## La2IrNi (space group R3m, #160)
r2SCAN+rVV10 results
cell volume V (hexagonal axes, 12 atoms): 329.2 Å³